[r²SCAN+rVV10] orthorhombic LiTl2AgSe2 (#72): electric field gradient Vzz at Ag = -0.81 ×10²¹ V/m², asymmetry parameter of the electric field gradient at Ag = 0.79, electric field gradient Vzz at Se = 11.4 ×10²¹ V/m², asymmetry parameter of the electric field gradient at Se = 0.83
[r2SCAN] orthorhombic SrRhCu (#74): formation enthalpy = -0.20 eV/atom